Calculated properties

crystal  space group  theory  polarization contrast in reflectance at 555 nm [points]
tetragonal Ac4 S3 Sb1  I4/mmm  DFT (r2SCAN)  2